DFT results

r2SCAN meta-GGA gives LaGaAl [P-6m2, no. 187] a total magnetic moment of 0.00 μB per formula unit. DFT (PBE) gives Mn6Ni6C [Fd-3m, no. 227] (remark: another spin order may be lower) a magnetic moment of 21.94 μB per formula unit. r²SCAN+U+rVV10 gives SnVF4 [P21/c] a magnetic moment of 0.00 μB/formula unit. r²SCAN+U predicts that Tl2V2Cl5F [P4/mmm, no. 123] has a magnetic moment per formula unit of 0.00 μB.